* cubic strontium titanium trioxide: PET-OMat-S+D3(BJ) (machine-learned potential) volume of the conventional unit cell 60.06 Å³, number of atoms in the cell 5, volume per atom 12.01 Å³
* rock-salt lanthanum monoantimonide: r²SCAN+D4 volume of the conventional unit cell (Z = 4) 280.0 Å³, volume per atom 35.00 Å³
* Mg<sub>3</sub>WP<sub>4</sub> (space group P-1, no. 2): r²SCAN+rVV10 volume of the conventional unit cell 1280 Å³, number of formula units Z 8
* ReWS<sub>4</sub> (space group P-6m2, no. 187): PBE+D3(BJ) volume of the conventional unit cell 102.9 Å³, number of formula units Z 1
* Cu<sub>2</sub>HgTiSSe<sub>3</sub> (space group Cm, no. 8): r2SCAN volume of the conventional unit cell (16 atoms) 360.5 Å³
* Al<sub>2</sub>TaNbO<sub>8</sub> (space group P2, no. 3): MACE-MPA-0+D3(BJ) (machine-learned potential) volume of the conventional unit cell 122.6 Å³, number of formula units Z 1
* LaHf<sub>2</sub>Zr (space group Pmm2, no. 25): PBE volume of the conventional unit cell (Z = 1) 103.8 Å³
* Si<sub>5</sub>Ge<sub>7</sub> (space group Cm, no. 8): GFN1-xTB (tight binding) volume of the conventional unit cell 557.8 Å³, number of formula units Z 2